| crystal | space group | method | result |
|---|---|---|---|
| KMgBO3 | C2/c | SevenNet-0 (machine-learned potential) | conventional cell volume (Z = 4) 290.0 Å³ |
| rhombohedral V3Ru5CuGe | R3m | r²SCAN | conventional cell volume (hexagonal axes, Z = 3) 395.1 Å³; volume per atom 13.17 Å³ |
| Ti2GaC MAX phase | - | PET-MAD-S 1.6 (machine-learned potential) | conventional cell volume (Z = 2) 109.1 Å³ |
| CePdP | P63/mmc | PET-OMat-S (machine-learned potential) | conventional cell volume 120.7 Å³; number of atoms in the cell 6 |
| monoclinic CaB2TeO6 | P21/c | r²SCAN | conventional cell volume 494.8 Å³; number of formula units Z 4; volume per atom 12.37 Å³ |
| tetragonal ScPt2Cd | P4/mmm | PET-MAD-S 1.6 (machine-learned potential) | conventional cell volume (Z = 1) 68.76 Å³ |
| monoclinic LiGa2BrCl6 | Cc | r²SCAN+rVV10 | conventional cell volume (40 atoms) 1144 Å³; volume per atom 28.61 Å³ |
| tetragonal NaInGeO4 | I-4 | r²SCAN | conventional cell volume (Z = 2) 224.9 Å³; volume per atom 16.06 Å³ |
| trigonal Ni2Si3 | P-3m1 | SevenNet-l3i5 (machine-learned potential) | conventional cell volume 61.21 Å³; number of formula units Z 1; volume per atom 12.24 Å³ |
| rhombohedral In3Sn4O12 | R3 | r²SCAN | conventional cell volume (hexagonal axes) 702.2 Å³; number of formula units Z 3; volume per atom 12.32 Å³ |
| tetragonal ScAu2 | I4/mmm | r²SCAN | conventional cell volume (Z = 2) 109.8 Å³ |
| SiGeC4N8 | P-43m | TPSS | conventional cell volume 314.6 Å³; number of formula units Z 1 |
| cubic MnFe15 | Pm-3m | MACE-MPA-0 (machine-learned potential) | conventional cell volume 188.8 Å³; number of atoms in the cell 16; volume per atom 11.80 Å³ |
| rhombohedral Zr2TiP2Br2 | R-3m | r²SCAN+rVV10 | conventional cell volume (hexagonal axes, 21 atoms) 431.1 Å³ |
| hexagonal SbI (antimony monoiodide) | P63/mmc | r²SCAN | conventional cell volume (Z = 2) 125.5 Å³ |
| cubic Zr3Cu2Zn | Fd-3m | r²SCAN | conventional cell volume (Z = 16) 1668 Å³; volume per atom 17.37 Å³ |
| tetragonal Hf2Nb2Cu | I4/mmm | PBEsol | conventional cell volume 177.8 Å³; number of atoms in the cell 10 |
| alpha-KHF2 | I4/mcm | revPBE+D3 | conventional cell volume 229.3 Å³; number of formula units Z 4 |
| tetragonal LaZn5P | P4/mmm | PET-OMat-S (machine-learned potential) | conventional cell volume 143.1 Å³; number of atoms in the cell 7 |
| tetragonal CaSn2Te3 | I4/mmm | r²SCAN | conventional cell volume 391.2 Å³; number of formula units Z 2 |
| alpha-tin monosulfide | Pnma | BEEF-vdW | conventional cell volume 216.9 Å³; number of formula units Z 4 |
| hexagonal Ba3FeN3 | P63/m | r²SCAN | conventional cell volume (14 atoms) 315.8 Å³; volume per atom 22.56 Å³ |
| tetragonal Cu15AgAl4 | P4/mmm | r²SCAN | conventional cell volume 245.0 Å³; number of formula units Z 1 |
| orthorhombic MgZn3O4 | Amm2 | rigid-ion Morse (force field) | conventional cell volume (16 atoms) 196.1 Å³ |